Simulation summary

We ran r2SCAN meta-GGA on wurtz-stannite Ag2CdSiS4 and found that its shear modulus is 16.2 GPa, its elastic modulus (E) is 44.7 GPa, its Poisson's coefficient ν is 0.38, its volumetric mass density is 4.52 g/cc, its bulk modulus of elasticity is 60.3 GPa and its universal anisotropy factor AU is 0.33.
We ran r2SCAN+rVV10 on Cd2ZnTe3 (Cc, No. 9) and found that its shear modulus is 16.7 GPa, its elastic modulus (E) is 44.6 GPa, its Poisson's coefficient ν is 0.34, its volumetric mass density is 5.77 g/cc, its bulk modulus of elasticity is 45.6 GPa and its universal anisotropy factor AU is 0.88.
When Bi2CoRhO6 (P2_1/c, No. 14) is calculated with r2SCAN+U, the shear modulus is 55.3 GPa, the elastic modulus (E) is 143 GPa, the Poisson's coefficient ν is 0.30, the volumetric mass density is 9.16 g/cc, the bulk modulus of elasticity is 116 GPa and the universal anisotropy factor AU is 0.32.
We ran r2SCAN+rVV10 on Y3Au3Sb4 (I-43d) and found that its shear modulus is 45 GPa and its elastic modulus (E) is 117 GPa.
We ran r2SCAN meta-GGA on BaLa2ZnS5 (I4/mcm, No. 140) and found that its shear modulus is 35.0 GPa, its elastic modulus (E) is 88.5 GPa, its Poisson's coefficient ν is 0.27, its volumetric mass density is 4.85 g/cc, its bulk modulus of elasticity is 62.9 GPa and its universal anisotropy factor AU is 0.05.
We ran r2SCAN+rVV10 on Mg2CdTeSe2 (Cmc21) and found that its shear modulus is 15 GPa and its elastic modulus (E) is 41 GPa.
We ran r2SCAN meta-GGA on SrCd(SeO3)2 (P21/c) and found that its shear modulus is 16.7 GPa, its elastic modulus (E) is 43.2 GPa, its Poisson's coefficient ν is 0.29, its volumetric mass density is 4.59 g/cc, its bulk modulus of elasticity is 33.4 GPa and its universal anisotropy factor AU is 1.1.
When HgCd2Te3 (Cc, No. 9) is calculated with r2SCAN+rVV10, the shear modulus is 13.5 GPa, the elastic modulus (E) is 36.6 GPa, the Poisson's coefficient ν is 0.36, the volumetric mass density is 6.46 g/cc, the bulk modulus of elasticity is 42.8 GPa and the universal anisotropy factor AU is 1.1.
When YMg3Ni (P2_1/m, No. 11) is calculated with r2SCAN meta-GGA, the shear modulus is 21.0 GPa, the elastic modulus (E) is 55.6 GPa, the Poisson's coefficient ν is 0.32, the volumetric mass density is 3.45 g/cc, the bulk modulus of elasticity is 52.2 GPa and the universal anisotropy factor AU is 2.9.
When UVB4 (Pbam, No. 55) is calculated with r2SCAN meta-GGA, the shear modulus is 211 GPa, the elastic modulus (E) is 483 GPa, the Poisson's coefficient ν is 0.14, the volumetric mass density is 9.15 g/cc, the bulk modulus of elasticity is 224 GPa and the universal anisotropy factor AU is 0.47.
We ran r2SCAN meta-GGA on HoAl (Pbcm, No. 57) and found that its shear modulus is 49.0 GPa, its elastic modulus (E) is 119 GPa, its Poisson's coefficient ν is 0.22, its volumetric mass density is 6.97 g/cc, its bulk modulus of elasticity is 69.9 GPa and its universal anisotropy factor AU is 0.14. As measured, it has a density of 6.892 g/cm³ (X-ray density).
We ran r2SCAN+rVV10 on Na3AlSe3 (P2_1/c, No. 14) and found that its shear modulus is 11.0 GPa, its elastic modulus (E) is 28.8 GPa, its Poisson's coefficient ν is 0.31, its volumetric mass density is 3.19 g/cc, its bulk modulus of elasticity is 25.7 GPa and its universal anisotropy factor AU is 0.66.
We ran r2SCAN meta-GGA on La2AuGa (Amm2, No. 38) and found that its shear modulus is 14.4 GPa, its elastic modulus (E) is 39.9 GPa, its Poisson's coefficient ν is 0.38, its volumetric mass density is 8.08 g/cc, its bulk modulus of elasticity is 56.7 GPa and its universal anisotropy factor AU is 3.0.
We ran GGA-PBEsol on CaCo2Si2 (I4/mmm) and found that its shear modulus is 86 GPa and its elastic modulus (E) is 210 GPa.
We ran r2SCAN meta-GGA on ordered SrZnGe0.5Si0.5 (P-6m2, No. 187) and found that its shear modulus is 42.3 GPa, its elastic modulus (E) is 100 GPa, its Poisson's coefficient ν is 0.19, its volumetric mass density is 4.66 g/cc, its bulk modulus of elasticity is 51.6 GPa and its universal anisotropy factor AU is 0.43.
When LaIn3 (P6_3/mmc, No. 194) is calculated with r2SCAN meta-GGA, the shear modulus is 29.0 GPa, the elastic modulus (E) is 74.2 GPa, the Poisson's coefficient ν is 0.28, the volumetric mass density is 7.40 g/cc, the bulk modulus of elasticity is 55.1 GPa and the universal anisotropy factor AU is 0.53.
When Pt2AlSi3 (P-4m2, No. 115) is calculated with r2SCAN meta-GGA, the shear modulus is 44 GPa and the elastic modulus (E) is 122 GPa.
We ran r2SCAN meta-GGA on CrTi2Te4 (C2/m, No. 12) and found that its shear modulus is 33.1 GPa, its elastic modulus (E) is 81.9 GPa, its Poisson's coefficient ν is 0.24, its volumetric mass density is 6.16 g/cc, its bulk modulus of elasticity is 51.8 GPa and its universal anisotropy factor AU is 0.10.
When Ca6Ga2O (P2_1/c, No. 14) is calculated with r2SCAN meta-GGA, the shear modulus is 17.0 GPa, the elastic modulus (E) is 42.8 GPa, the Poisson's coefficient ν is 0.26, the volumetric mass density is 2.77 g/cc, the bulk modulus of elasticity is 28.1 GPa and the universal anisotropy factor AU is 1.1.
When Sr4Pd5P5 (Cmcm, No. 63) is calculated with r2SCAN meta-GGA, the shear modulus is 42.9 GPa, the elastic modulus (E) is 111 GPa, the Poisson's coefficient ν is 0.30, the volumetric mass density is 6.07 g/cc, the bulk modulus of elasticity is 88.5 GPa and the universal anisotropy factor AU is 0.15.
When YRhAl11 (C2/m, No. 12) is calculated with r2SCAN meta-GGA, the shear modulus is 42.9 GPa, the elastic modulus (E) is 112 GPa, the Poisson's coefficient ν is 0.31, the volumetric mass density is 3.75 g/cc, the bulk modulus of elasticity is 98.0 GPa and the universal anisotropy factor AU is 0.53.
When LaPtAu (C2/m, No. 12) is calculated with r2SCAN meta-GGA, the shear modulus is 21.1 GPa, the elastic modulus (E) is 59.3 GPa, the Poisson's coefficient ν is 0.40, the volumetric mass density is 12.9 g/cc, the bulk modulus of elasticity is 100 GPa and the universal anisotropy factor AU is 1.6.
When Bi6TaO12 (R-3, No. 148) is calculated with r2SCAN meta-GGA, the shear modulus is 30.7 GPa, the elastic modulus (E) is 81.1 GPa, the Poisson's coefficient ν is 0.32, the volumetric mass density is 9.27 g/cc, the bulk modulus of elasticity is 76.1 GPa and the universal anisotropy factor AU is 1.8.
We ran r2SCAN meta-GGA on BaGa2O3S (Imm2) and found that its shear modulus is 35.6 GPa, its elastic modulus (E) is 91.4 GPa, its Poisson's coefficient ν is 0.28, its volumetric mass density is 4.85 g/cc, its bulk modulus of elasticity is 69.5 GPa and its universal anisotropy factor AU is 0.23.
When GdCu2Si2 (I4/mmm, No. 139) is calculated with r2SCAN meta-GGA, the shear modulus is 80.3 GPa, the elastic modulus (E) is 198 GPa, the Poisson's coefficient ν is 0.23, the volumetric mass density is 7.17 g/cc, the bulk modulus of elasticity is 123 GPa and the universal anisotropy factor AU is 0.17.
When Mg14CdPb (P-3m1, No. 164) is calculated with r2SCAN meta-GGA, the shear modulus is 17 GPa and the elastic modulus (E) is 46 GPa.
We ran r2SCAN meta-GGA on Al2S3 (Cc, No. 9) and found that its shear modulus is 26.4 GPa, its elastic modulus (E) is 64.7 GPa, its Poisson's coefficient ν is 0.22, its volumetric mass density is 2.29 g/cc, its bulk modulus of elasticity is 38.1 GPa and its universal anisotropy factor AU is 1.1. As measured, Al2S3 (wurtzite, P63mc) has a density of 2.55 g/cm³.
We ran r2SCAN+rVV10 on ordered Hf0.5Ti0.5S2 (C2/m, No. 12) and found that its shear modulus is 28.5 GPa, its elastic modulus (E) is 69.2 GPa, its Poisson's coefficient ν is 0.21, its volumetric mass density is 4.70 g/cc, its bulk modulus of elasticity is 31.0 GPa and its universal anisotropy factor AU is 4.9.
We ran r2SCAN meta-GGA on Sr3Pd2As4 (C2/m, No. 12) and found that its shear modulus is 33.6 GPa, its elastic modulus (E) is 86.0 GPa, its Poisson's coefficient ν is 0.28, its volumetric mass density is 5.98 g/cc, its bulk modulus of elasticity is 62.4 GPa and its universal anisotropy factor AU is 0.36.
When ZnTi3N2 (P6_3/mmc, No. 194) is calculated with r2SCAN meta-GGA, the shear modulus is 118 GPa and the elastic modulus (E) is 289 GPa.
When AgAuTeS3 (P2_1/m, No. 11) is calculated with r2SCAN meta-GGA, the shear modulus is 16.2 GPa, the elastic modulus (E) is 41.8 GPa, the Poisson's coefficient ν is 0.29, the volumetric mass density is 6.26 g/cc, the bulk modulus of elasticity is 27.3 GPa and the universal anisotropy factor AU is 2.5.
We ran r2SCAN+U on ZnMnIrO6 (P-31c, No. 163) and found that its shear modulus is 69.2 GPa, its elastic modulus (E) is 181 GPa, its Poisson's coefficient ν is 0.31, its volumetric mass density is 7.23 g/cc, its bulk modulus of elasticity is 147 GPa and its universal anisotropy factor AU is 0.88.